Pa2MoO6 in #139 by DFT-r2SCAN → formation energy per atom -3.17 eV per atom